LaTh₂As₃Te (P2₁2₁2₁) was studied in r2SCAN+rVV10, where its magnetic moment per atom equals 0.00 μB/atom.

Within r2SCAN, La₃YMg₂Te₂Se₆ (P2₁/c) is found to have a magnetic moment per atom of 0.00 μB/atom.

Y₂Sc₂BiP (I4mm) was studied in r2SCAN, where its magnetic moment per atom equals 0.00 μB/atom.

Zn3N2 (C2/m) was studied in HSE06, where its magnetic moment per atom equals 0.00 μB/atom.

LiBe₂BO₄ (I4̄2m) was studied in r2SCAN, where its magnetic moment per atom equals 0.00 μB/atom.

Within r2SCAN, Sr6In5 (Immm) is found to have a magnetic moment per atom of 0.08 μB/atom.

NaPuCl₆ (Fm3̄m) was studied in r2SCAN+U, where its magnetic moment per atom equals 0.00 μB/atom.

SmPtP (P6̄m2) was studied in r2SCAN (remark: 4f moments left out), where its magnetic moment per atom equals 0.00 μB/atom.

Within r2SCAN+U, Sr₂CoWO₆ (C2/m) is found to have a magnetic moment per atom of 0.00 μB/atom.

Within HSE06, Ti₃Ag₄ (I4/mmm) is found to have a magnetic moment per atom of 0.11 μB/atom.

V₅B₁₂ (C2/m) was studied in r2SCAN, where its magnetic moment per atom equals 0.00 μB/atom.

Within r2SCAN+rVV10, ZnAlSbSe (Pca21) is found to have a magnetic moment per atom of 0.00 μB/atom.

CuMn₂O₄ (Fd3̄m) (FM configuration) was studied in PBEsol, where its magnetic moment per atom equals 0.71 μB/atom.

NaZr₄C₂O₄ (P2/m) was studied in r2SCAN, where its magnetic moment per atom equals 0.00 μB/atom.

Ho₄BS₃ (Cmmm) was studied in r2SCAN (remark: 4f moments left out), where its magnetic moment per atom equals 0.00 μB/atom.

Co₉FeO₂₀ (P1̄) was studied in r2SCAN+U+rVV10, where its magnetic moment per atom equals 0.00 μB/atom.